Calculated properties

Crystal; Space group; System; Method; Remark; Result
Cu₃AlP₂; Pmm2; -; r²SCAN+rVV10; -; volume per atom 15.2 Å³/atom
MnFeF₅; C2/c; -; HSE06; -; "largest sphere-integrated Mn moment magnitude 4.16 μB; largest sphere-integrated Fe moment magnitude 4.08 μB; largest sphere-integrated F moment magnitude 0.11 μB"
CdUBr₆; C2/m; -; r²SCAN+rVV10; -; "spin splitting between the valence band edges 1.26 eV; opposite-spin conduction band edge above the CBM 0.87 eV"
Ba₂InTaO₆; Fm3̄m; -; GW (G0W0 from r²SCAN); -; "theoretical minimum direct energy gap 6.38 eV; QP renormalization factor Z_VBM 0.76; quasiparticle renormalization factor Z at the CBM 0.81; bandgap calculated with spin–orbit coupling (SOC) 6.30 eV; theoretical minimum vertical band gap in the presence of SOC 6.30 eV"
zinc-blende GaAs; -; interstitial cobalt (Coᵢ); DD-RSH-CAM; further charges may be stable; "zero-phonon line energy E_ZPL for capture of an electron by the defect with charge +2 1.11 eV; structural relaxation energy after a defect of charge +2 captures an electron 0.43 eV; free-to-bound emission peak (radiative electron capture, initial q = +2) 0.68 eV; PL band width W(300 K) for electron capture by the +2 state 0.35 eV"
double perovskite NaBa₂O₆I; -; -; BEEF-vdW; -; "Poisson's ratio ν_H in the Hill approximation 0.238; longitudinal sound velocity v_l (polycrystalline) 4.930 km s⁻¹; aggregate shear-wave velocity V_S 2.890 km s⁻¹; Debye characteristic temperature from elastic data 385.6 K"
Mg2PdAu4Zn; P4/mmm; -; r2SCAN; -; "absorption cross section per unit volume of a small sphere in water from 400 to 700 nm 20 μm²/μm³; absorption cross section per unit volume of a small sphere in water from 700 to 1350 nm 2.5 μm²/μm³"
Be₄FePb; F4̄3m; -; BEEF-vdW; -; lowest Γ-point phonon frequency excluding acoustic modes (imaginary reported as negative) 152.3 cm^-1
K₂TbIO₆; Fm3̄m; -; r2SCAN; -; volume per atom 14.0 Å³/atom
RbIn₅S₈; C2/m; indium on the sulfur site (In(S)), Wyckoff position 4i (0.26, 0, 0.35); HSE06; further charges may be stable; "trap level E_t − E_v (1+/3+) 1.64 eV; trap depth E_c − E_t (1+/3+) 0.69 eV; trap level E_t − E_v (1−/1+) 2.30 eV; trap depth E_c − E_t (1−/1+) 0.04 eV; trap level E_t − E_v (3−/1−) 2.30 eV; trap depth E_c − E_t (3−/1−) 0.03 eV"
NiFe3Sb2(PO4)6; R3; -; r²SCAN+U shifted to the HSE06 gap; -; "theoretical absorption edge offset above E_g 0.04 eV; E_onset (direct absorption, α = 10/μm) 2.13 eV; absorption coefficient at 589 nm from direct transitions 8.2 per μm; ideal solar cell efficiency η (thickness L = 0.5 μm, direct absorption) 23.8 %"
Nb₄GaC₃; P6₃/mmc; -; r²SCAN+DMFT at 600 K with a fixed double counting; -; percentage of magnetic-ion-derived states at the poorer edge of the DMFT gap E_g, reported as 0 if E_g is zero or set by a wide band 0.00 %
Na₈SF₆; R3̄; -; r2SCAN; -; volume per atom 15.5 Å³/atom
Sr₃OSe₂; C2/c; -; r²SCAN+rVV10; -; "hole effective mass at 2° from the a* axis 1.3 m_e; effective mass of holes at 2° to the c-axis 2.3 m_e; b-axis hole mass m_h,b 3.5 m_e"
Al₄Sb₃As; P4̄3m; neutral arsenic monovacancy (V(As)), μ_As at the As-rich limit; r²SCAN+rVV10; -; "defect formation energy (no ionic relaxation) 4.84 eV; ΔM_tot 1 μB"
InGaN2; I-42d; -; r²SCAN shifted to the HSE06 gap; -; "theoretical absorption edge offset above E_g 0.04 eV; E_onset (direct absorption, α = 10/μm) 2.63 eV; absorption coefficient at 589 nm from direct transitions 7.0 per μm; ideal solar cell efficiency η (thickness L = 0.5 μm, direct absorption) 30.5 %"